Q: What does DFT-r2SCAN give for CdTaSbO₆ (space group P3̄1c)?
A: The field gradient Vzz (Cd) is 0.77 ×10²¹ V/m², the field gradient's asymmetry (Cd) is 0.00, the field gradient Vzz (Ta) is 17.9 ×10²¹ V/m², the field gradient's asymmetry (Ta) is 0.00, the quadrupole coupling size (Ta) is 1373 MHz and the highest NQR line (Ta) is 294 MHz.

Task: estimate the HSE06+D3 result for SO₂ (space group Imm2).
Answer: calculated band gap 4.41 eV

Task: estimate the r2SCAN+rVV10 result for the LaPb₃ (110)/BaNb₄O₆ (001) interface.
Answer: work of separation 1.51 J/m², shortest distance across 2.46 Å and contact potential 0.14 eV

Q: What does r2SCAN and HSE06 give for CuSnF6 (space group P-1)?
A: The strongest infrared line is 541 cm-1, the strongest infrared line's intensity is 484 km/mol, the total infrared intensity is 1850 km/mol and the highest polar longitudinal frequency is 656 cm-1.

Task: estimate the DFT-r2SCAN result for a dilute Ni dopant in ordered W₀.₈₇₅Mo₀.₁₂₅ (space group R3̄m).
Answer: heat of solution of Ni 1.17 eV, heat of solution of Ni at saturation 1.26 eV and change of volume by one atom of Ni -3.8 Å³

Task: estimate the rVV10 result for ordered Cd₀.₂₅Hg₀.₇₅O (space group Pm) (-2% biaxial strain in the (010) plane).
Answer: lowest optical phonon at the zone centre (negative if imaginary) -79.63 cm⁻¹

Q: What does DFT-r2SCAN give for Ni4CuZn3 (space group R-3m)?
A: The interband ε2 (0.5 eV) is 48, the interband ε2 (0.75 eV) is 36, the interband ε2 (1 eV) is 26, the interband ε2 (1.25 eV) is 31, the interband ε2 (1.5 eV) is 25 and the interband ε2 (2 eV) is 14.

Task: estimate the DFT-r2SCAN result for Cr₄ZnAlC₂ (space group P6̄m2).
Answer: plasma frequency 2.87 eV, rms Fermi velocity 2.71 ×10⁵ m/s, resistivity times mean free path 16.9 ×10⁻¹⁶ Ω m², lowest plasma frequency 1.07 eV, highest plasma frequency 3.44 eV and resistivity times mean free path along best axis 12.0 ×10⁻¹⁶ Ω m²

Q: What does DFT-r2SCAN give for Mg₃Au₂Sn (space group P4/mmm)?
A: The reflectance (450 nm) is 81 %, the reflectance (550 nm) is 81 %, the reflectance (633 nm) is 86 % and the reflectance (650 nm) is 87 %.

Task: estimate the DFT-r2SCAN result for La₂AgZn₃Ga₄ (space group P4̄m2).
Answer: nearest neighbours (Zn–Ga) 2.47 Å, nearest neighbours (Ag–Ga) 2.60 Å and nearest neighbours (La–Zn) 3.30 Å

Task: estimate the DFT-r2SCAN result for the (100) surface of Sr2LaGaV2O9 (space group C2).
Answer: surface energy 1.07 J/m2

Task: estimate the DD-r2SCANH result for CSe (space group Pnma) (at 1 GPa).
Answer: calculated band gap 3.70 eV